First-principles data

| Compound | Symmetry | Case | Functional | Remark | Surface energy γ [J m-2] |
|---|---|---|---|---|---|
| chalcopyrite MgP2Si | - | (103) face | r2SCAN+rVV10 | - | 1.14 |
| B2NbNi | Pnma | (101) face, spin polarization neglected | r2SCAN meta-GGA | - | 3.08 |
| Fe2CoPd | P4/mmm | (110) surface, 3.9 Å film | DFT-LDA | doubtful: it includes the strain energy of another functional's geometry | 2.47 |
| ordered Sc0.8In0.2N | C2/m | (100) face, film thickness 18.4 Å | PET-MAD-S 1.6 (machine-learned potential) | - | 3.51 |